Simulation summary

Crystal  Space group  Theory  Result
KSi2O4(OH)  C2/m  r²SCAN  elastic constant (C44) 23.8 GPa; elastic constant (C55) 11.8 GPa; elastic constant (C66) 12.9 GPa; elastic constant (C15) 0.7 GPa; elastic constant (C25) 5.6 GPa; elastic constant (C35) 3.1 GPa
K3SrCe2S6  C2/m, No. 12  r2SCAN+rVV10  elastic constant (C44) 25.4 GPa; elastic constant (C55) 25.3 GPa; elastic constant (C66) 29.4 GPa; elastic constant (C15) -8.0 GPa; elastic constant (C25) 8.5 GPa; elastic constant (C35) 0.3 GPa
Y5Ag4Au  P4/mmm  r²SCAN  elastic constant (C11) 112 GPa; elastic constant (C12) 59.5 GPa; elastic constant (C13) 57.7 GPa; elastic constant (C33) 112 GPa; elastic constant (C44) 34.1 GPa; elastic constant (C66) 34.7 GPa
calcium diphosphate  C2/m, No. 12  r²SCAN  elastic constant (C11) 210 GPa; elastic constant (C12) 47.4 GPa; elastic constant (C13) 67.2 GPa; elastic constant (C22) 150 GPa; elastic constant (C23) 87.0 GPa; elastic constant (C33) 138 GPa